crystal	space group	functional	entropy of lattice vibrations at 50 K [J/(mol K)]	entropy of lattice vibrations at 100 K [J/(mol K)]	entropy of lattice vibrations at 200 K [J/(mol K)]	entropy of lattice vibrations at 298 K [J/(mol K)]	entropy of lattice vibrations at 600 K [J/(mol K)]	entropy of lattice vibrations at 1000 K [J/(mol K)]
Sr3As2	P-3m1	r²SCAN+rVV10	35.0	90.5	166.5	214.0	300.0	363.5
monoclinic rubidium indium pyrophosphate (RbInP2O7)	P21/c	DFT (r2SCAN)	25	72	154	220	370	497